L12 Fe3Ga (Pm-3m); PBEsol; volume of the unit cell (Z = 1): 46.60 Å³
BaAgZn (P-6m2); r2SCAN; volume of the unit cell: 86.97 Å³; number of atoms in the cell: 3; volume per atom: 28.99 Å³
Ca2Pd2CuGe3 (Amm2); r2SCAN; volume of the unit cell (16 atoms): 309.6 Å³; volume per atom: 19.35 Å³
Mg3N2 (C2/m); r2SCAN; volume of the unit cell: 247.4 Å³; number of formula units Z: 4; volume per atom: 12.37 Å³